{"formula": "LaLuScAg3", "sg": "I4/mmm", "xc": "MACE-MPA-0 (machine-learned potential)", "unit cell volume (24 atoms) [Å³]": 562.0, "volume per atom [Å³]": 23.42}
{"formula": "As1 Se1 U1", "sg": "P4/nmm, No. 129", "xc": "PBEsol", "unit cell volume [Å³]": 125.4, "number of formula units Z": 2}
{"formula": "BiSb3Te6", "sg": "Pm", "xc": "PBE+D3(BJ)", "unit cell volume [Å³]": 321.0, "number of atoms in the cell": 10}
{"formula": "Heusler ZrPd2In", "xc": "M06-SX", "unit cell volume (16 atoms) [Å³]": 288.6}
{"formula": "Al1 B2 N3", "sg": "Imm2, No. 44", "xc": "PET-MAD-S 1.6+D3(BJ) (machine-learned potential)", "unit cell volume [Å³]": 86.04, "number of formula units Z": 2}
{"formula": "Sc2 Se1 Te2", "sg": "R3m, No. 160", "xc": "PET-OMAD-S+D3(BJ) (machine-learned potential)", "unit cell volume (hexagonal axes, 15 atoms) [Å³]": 378.1, "volume per atom [Å³]": 25.21}
{"formula": "Ge1 Hf1 O8 Si1 Sn1", "sg": "I-4m2, No. 119", "xc": "MACE-MPA-0 (machine-learned potential)", "unit cell volume (24 atoms) [Å³]": 274.1, "volume per atom [Å³]": 11.42}
{"formula": "Ag1 Ca1 Cu4", "sg": "I-4m2, No. 119", "xc": "LDA", "unit cell volume (12 atoms) [Å³]": 169.0}
{"formula": "Ge1 Hg2 Se2 Si1", "sg": "Pc, No. 7", "xc": "vdW-DF2", "remark": "doubtful: it relaxed to a cell whose proportions differ from the given one's by over 8%", "unit cell volume [Å³]": 396.3, "number of atoms in the cell": 12, "volume per atom [Å³]": 33.02}
{"formula": "hcp Lu", "xc": "r²SCAN+rVV10", "unit cell volume (2 atoms) [Å³]": 57.58}
{"formula": "RhCu4Ag4", "sg": "I4/mmm", "xc": "r2SCAN", "unit cell volume (Z = 2) [Å³]": 258.1}
{"formula": "Mo1 S3 Se1 Ti1", "sg": "P3m1, No. 156", "xc": "PBE+D3(BJ)", "unit cell volume (6 atoms) [Å³]": 109.7}
{"formula": "Ac2 Cs2 Ir1 O7", "sg": "R-3c, No. 167", "xc": "r2SCAN", "unit cell volume (hexagonal axes, 72 atoms) [Å³]": 1268}
{"formula": "Al2 Cd1 Se4", "sg": "Cccm, No. 66", "xc": "r2SCAN", "unit cell volume [Å³]": 683.7, "number of atoms in the cell": 28}
{"formula": "Co1 Cu1 Ti1", "sg": "Cmcm, No. 63", "xc": "MACE-MPA-0 (machine-learned potential)", "unit cell volume [Å³]": 153.9, "number of formula units Z": 4}
{"formula": "Cr3 Fe1 P4", "sg": "P21, No. 4", "xc": "r2SCAN", "unit cell volume (16 atoms) [Å³]": 208.8}
{"formula": "Cd1 O1", "sg": "R3m, No. 160", "xc": "r²SCANh", "unit cell volume (hexagonal axes) [Å³]": 291.1, "number of atoms in the cell": 18}
{"formula": "GaAl3As3Sb", "sg": "Cm", "xc": "LDA", "unit cell volume [Å³]": 380.9, "number of formula units Z": 2}
{"formula": "LiScP2O7", "sg": "P21", "xc": "r2SCAN", "unit cell volume (Z = 2) [Å³]": 275.9}
{"formula": "Cd1 Mg1 Se1 Te1", "sg": "Cc, No. 9", "xc": "r²SCAN+D3(BJ)+SOC", "unit cell volume (16 atoms) [Å³]": 484.4}
{"formula": "CsAgCuNbTe4", "sg": "Ama2", "xc": "r²SCAN+rVV10", "unit cell volume (Z = 4) [Å³]": 1076}
{"formula": "O4 Si1 Ti1", "sg": "I-4, No. 82", "xc": "MACE-MPA-0+D3(BJ) (machine-learned potential)", "unit cell volume [Å³]": 213.9, "number of atoms in the cell": 12}
{"formula": "Li2MnSiSe4", "sg": "I-4", "xc": "r2SCAN", "unit cell volume [Å³]": 375.3, "number of formula units Z": 2}
{"formula": "Br6 Sn1 Zr1", "sg": "R-3, No. 148", "xc": "r2SCAN", "unit cell volume (hexagonal axes, 24 atoms) [Å³]": 786.5, "volume per atom [Å³]": 32.77}